Calculated properties

Formula, Space group, Case, Theory, Remark, Result, measured
Pt2MgCaSi2, P-3m1, -, r2SCAN meta-GGA, -, reflectance (450 nm) 39 %; reflectance (550 nm) 65 %; reflectance (633 nm) 67 %; reflectance (650 nm) 67 %, -
OsYNaH6, F-43m, -, r2SCAN meta-GGA, -, density 5.895 g/cm³; mean distance to the nearest neighbour 1.880 Å; lattice constant a 7.029 Å; mean distance from the Y site to its 12 nearest neighbours 2.485 Å, -
MgCa3O4, Pmmm, -, r2SCAN meta-GGA, -, mean Bader basin volume (Ca) 11.2 Å³; mean Bader basin volume (Mg) 5.3 Å³; mean Bader basin volume (O) 15.8 Å³, -
Nb7Au, P4/mmm, -, rev-vdW-DF2, -, density of states within about 0.4 eV of the Fermi level 0.904 states/eV per atom, -
Sn2MoHfS8, C2/m, -, DFT (PBEsol), -, lowest optical phonon at the zone centre (negative if imaginary) -67.77 cm⁻¹, -
LaPt3Al2, P6/mmm, -, r2SCAN meta-GGA, -, formation energy -1.19 eV per atom, -
MnErCsBr6, P312, -, r2SCAN+U+rVV10, -, effective density of valence states at 300 K 4.3e+20 per cm³; distance to the next valence band of its spin 0.00 eV; distance to the valence top of the other spin 0.62 eV, -
NH4LuCl4, C2/c, -, r2SCAN+rVV10, -, mean Bader charge (N) -1.14 e; mean Bader charge (H) 0.49 e; mean Bader charge (Lu) 2.13 e; mean Bader charge (Cl) -0.74 e, -
GaAu2Ca5, I4/mcm, -, r2SCAN meta-GGA, -, shear modulus 17.3 GPa; Young's modulus 45.2 GPa; Poisson ratio 0.30; density 4.88 g/cm³; hydrostatic bulk modulus 38.2 GPa; universal anisotropy index 0.34, -
Mg5Rb2As4, Cmcm, point defect As_i, r2SCAN+rVV10 with HSE06 band edges, -, transition level above valence band (0/-1) 1.24 eV; transition level below conduction band (0/-1) 0.87 eV, -
α-GeSe, Pnma, point defect Al_Ge, r2SCAN+rVV10 with HSE06 band edges, -, relaxation energy (hole capture at charge -1) 0.40 eV; mean phonon energy (hole capture at charge -1) 15 meV; classical barrier to nonradiative capture (hole capture at charge -1) 0.14 eV; emission width at 300 K (hole capture at charge -1) 0.34 eV, -
S2As2O9, P21/c, at 2 GPa, r2SCAN+D3(BJ), -, lattice constant a 6.573 Å; lattice constant b 6.428 Å; lattice constant c 15.69 Å; density 3.589 g/cm³; mean distance to the nearest neighbour 1.538 Å; shortest distance from O to its first shell of neighbours 1.431 Å, -
SnLaTe, P4/nmm, -, r2SCAN+rVV10, -, plasma frequency 4.54 eV; rms Fermi velocity 6.20 ×10⁵ m/s; resistivity times mean free path 18.2 ×10⁻¹⁶ Ω m²; lowest plasma frequency 2.28 eV; highest plasma frequency 5.33 eV; resistivity times mean free path along best axis 14.3 ×10⁻¹⁶ Ω m², -
Fe4TeSe3, Amm2, -, r2SCAN+rVV10 shifted to the HSE06 gap, -, calculated onset above band gap 0.03 eV, -
AlIrSrSi2, I-4m2, -, r2SCAN meta-GGA, -, plasma frequency 3.90 eV; rms Fermi velocity 6.19 ×10⁵ m/s; resistivity times mean free path 20.6 ×10⁻¹⁶ Ω m²; lowest plasma frequency 2.73 eV; highest plasma frequency 4.37 eV; resistivity times mean free path along best axis 16.5 ×10⁻¹⁶ Ω m², -
BiY2LaTe2, C2/m, -, HISS, -, calculated band gap 0.00 eV, -
C4H6ClLiN2, Pca21, -, r2SCAN+rVV10, -, energy above hull 210 meV/atom; cohesive energy 4.41 eV/atom; density 1.22 g/cm³, -
NiSe6Br2, P-1, -, rVV10, -, calculated band gap 0.41 eV, -
ZnSnBaSb2, Cc, -, r2SCAN meta-GGA, -, lattice constant a 4.757 Å; lattice constant b 17.85 Å; lattice constant c 7.492 Å, -
NiCoMo2Ti8, I4/mmm, -, PET-OMat-S (machine-learned potential), -, volume 15.4 Å³ per atom, -
Co5CuAl6, Cmmm, -, r2SCAN meta-GGA, -, plasma frequency 4.33 eV; rms Fermi velocity 5.32 ×10⁵ m/s; resistivity times mean free path 15.5 ×10⁻¹⁶ Ω m²; lowest plasma frequency 2.90 eV; highest plasma frequency 5.18 eV; resistivity times mean free path along best axis 11.0 ×10⁻¹⁶ Ω m², -
AgCrP2S6, R3, -, r2SCAN meta-GGA, -, formation energy -0.47 eV per atom, -
Cu2Ni2Co3, R3m, -, MS-B86bl, -, density of states within about 0.2 eV of the Fermi level 0.742 states/eV per atom; spin polarisation near the Fermi level -59.74 %; largest spin moment on one atom 1.842 μB, -
BiGaNi2Ti2, I-42d, -, r2SCAN meta-GGA, -, volume 16.7 Å³ per atom, -
Pt3Pd12Ru, P4/mmm, -, r2SCAN meta-GGA, -, mean Bader charge (Ru) 0.44 e; mean Bader charge (Pd) 0.02 e; mean Bader charge (Pt) -0.24 e, -
In2Cu2SeS3, C2, -, HSE06 + spin-orbit coupling, -, undoped carriers of each sign (600 K) 6.6e+14 per cm³; undoped carriers of each sign (900 K) 4.7e+16 per cm³, -
farringtonite Mg3P2O8, -, -, r2SCAN shifted to the HSE06 gap, -, refractive index at long wavelengths 1.54; electronic permittivity 2.37; refractive index at 589 nm 1.55; birefringence at long wavelengths 0.013; birefringence at 589 nm 0.013; Abbe number 86, "refractive index 1.544 (farringtonite, at 589 nm, middle principal value, natural mineral)"
CuRh2Sb, I4/mmm, -, r2SCAN meta-GGA, -, "electrons per atom (filled shells, Sb 5p) 3.2; band centre from the Fermi level (filled shells, Sb 5p) -5.24 eV", -
alpha-quartz SiO2, P3221, (Mg_Si + F_i) complex, HSE06 hybrid DFT, Mg_Si–F_i(-3) may not be converged; Mg_Si–F_i can rearrange into a lower defect, transition level above valence band (-2/-3) 4.61 eV; transition level below conduction band (-2/-3) 3.18 eV, -
shandite-type In2Ni3Se2, -, -, r2SCAN meta-GGA, -, states at the Fermi level per eV per atom of its element (Ni 3d) 0.77; states at the Fermi level per eV per atom of its element (In 5s) 0.17; states at the Fermi level per eV per atom of its element (In 5p) 0.14; states at the Fermi level per eV per atom of its element (Se 4p) 0.34, -
BiAlS2, C2/c, -, DFT (PBEsol), -, formation energy -0.82 eV per atom, -
Na4Cs4PoTe3, I4mm, -, HSE06 hybrid DFT, -, formation energy -1.12 eV per atom, -